15R-zinc sulfide in R3m, rhombohedral was studied in r2SCAN+rVV10, where its net magnetic moment equals 0.00 μB per formula unit.
Li₂TiN₂ in P3̄m1, trigonal was studied in r2SCAN+D4, where its net magnetic moment equals 0.00 μB per formula unit.